Computed values

La2ScZn3Ga4 (P-4m2) by r²SCAN => absorption of a small sphere in water (400 to 700 nm) 14 μm²/μm³, absorption of a small sphere in water (700 to 1350 nm) 4.3 μm²/μm³
Ca2Rh3CuGe4 (P-4m2) by r²SCAN => absorption of a small sphere in water (400 to 700 nm) 31 μm²/μm³, absorption of a small sphere in water (700 to 1350 nm) 3.9 μm²/μm³
Ca2ZrPd9 (P4/mmm) by r²SCAN => absorption of a small sphere in water (400 to 700 nm) 13 μm²/μm³, absorption of a small sphere in water (700 to 1350 nm) 5.3 μm²/μm³
CrIr5 (Cmmm) by r²SCAN => absorption of a small sphere in water (400 to 700 nm) 7.4 μm²/μm³, absorption of a small sphere in water (700 to 1350 nm) 2.7 μm²/μm³
Sr2Ir2Al (C2/c) by r²SCAN => absorption of a small sphere in water (400 to 700 nm) 15 μm²/μm³, absorption of a small sphere in water (700 to 1350 nm) 6.1 μm²/μm³
NdBi (Fm-3m) by r2SCAN+rVV10 => absorption of a small sphere in water (400 to 700 nm) 12 μm²/μm³, absorption of a small sphere in water (700 to 1350 nm) 5.4 μm²/μm³
Y3Ni2Ga4 (C2/m) by r²SCAN => absorption of a small sphere in water (400 to 700 nm) 19 μm²/μm³, absorption of a small sphere in water (700 to 1350 nm) 5.3 μm²/μm³
Sc2GaGe (P21/m) by r²SCAN => absorption of a small sphere in water (400 to 700 nm) 14 μm²/μm³, absorption of a small sphere in water (700 to 1350 nm) 8.2 μm²/μm³